{"formula": "Mg7Ni2Cu2", "sg": "C2/m, no. 12", "xc": "DFT (r2SCAN)", "interband ε2 (3 eV)": 8.1, "interband ε2 (5 eV)": 2.9}
{"formula": "La4MnOSe6", "sg": "P63mc, no. 186", "xc": "DFT (r2SCAN)", "isochoric specific heat at 298 K [J/(g K)]": 0.260}